First-principles data

| formula | space group | method | ε″ (interband, 3 eV) | ε″ (interband, 5 eV) |
|---|---|---|---|---|
| Ta2Co2In | P4/mbm | r2SCAN | 22 | 12 |